{"compound": "Cd5HgS3Se3", "space_group": "Pm", "method": "PET-OMAD-S+D3(BJ) (machine-learned potential)", "unit cell volume [Å³]": 307.9, "number of formula units Z": 1}
{"compound": "CoCdAs", "space_group": "P4/nmm", "method": "MACE-MPA-0 (machine-learned potential)", "unit cell volume (Z = 2) [Å³]": 101.8, "volume per atom [Å³]": 16.96}
{"compound": "V7Cu", "space_group": "I4/mmm", "method": "DFT-r2SCAN", "volume of the conventional unit cell (16 atoms) [Å³]": 209.4}
{"compound": "Rb4SnP2", "space_group": "R-3m", "method": "r2SCAN+SOC", "unit-cell volume (hexagonal axes) [Å³]": 868.9, "number of formula units Z": 3}
{"compound": "SeS", "space_group": "P1", "method": "r2SCAN+D3(BJ)", "remark": "doubtful: it relaxed to a cell whose proportions differ from the given one's by over 8%", "volume of the unit cell [Å³]": 155.5, "number of formula units Z": 3, "volume per atom [Å³]": 25.91}
{"compound": "YSc2InN4", "space_group": "P4/mmm", "method": "DFT-PBE", "volume of the conventional unit cell [Å³]": 102.9, "number of atoms in the cell": 8}
{"compound": "MgLuAlO4", "space_group": "Imma", "method": "DFT-r2SCAN", "volume of the unit cell [Å³]": 322.4, "number of formula units Z": 4}
{"compound": "Y2Ni2Ga7Ge", "space_group": "I4mm", "method": "DFT-r2SCAN", "volume of the conventional unit cell [Å³]": 414.7, "number of formula units Z": 2, "volume per atom [Å³]": 17.28}
{"compound": "In6PAs5", "space_group": "C222", "method": "SOGGA11", "volume of the unit cell [Å³]": 684.0, "number of atoms in the cell": 24}
{"compound": "CaGa2Te4", "space_group": "P-42m", "method": "PET-MAD-S 1.6 (machine-learned potential)", "volume of the conventional unit cell (7 atoms) [Å³]": 256.6}
{"compound": "RuCoSi2", "space_group": "P4/mmm", "method": "PET-OMAD-S (machine-learned potential)", "volume of the unit cell (Z = 1) [Å³]": 45.51}
{"compound": "Y2IrSi2", "space_group": "C2/m", "method": "PET-OMAD-S (machine-learned potential)", "cell volume V [Å³]": 382.0, "number of atoms in the cell": 20}
{"compound": "TaCr2MnO8", "space_group": "Cm", "method": "DFT-r2SCAN", "cell volume V (Z = 2) [Å³]": 279.4, "volume per atom [Å³]": 11.64}
{"compound": "DyCuGe", "space_group": "P63mc", "method": "MS2", "unit cell volume (Z = 2) [Å³]": 108.5, "volume per atom [Å³]": 18.09}
{"compound": "SnC6Si", "space_group": "P3m1", "method": "HSEsol", "unit-cell volume [Å³]": 73.05, "number of formula units Z": 1, "volume per atom [Å³]": 9.131}
{"compound": "NiCo3S4", "space_group": "R-3m", "method": "r2SCAN+rVV10", "conventional cell volume (hexagonal axes) [Å³]": 772.8, "number of formula units Z": 6}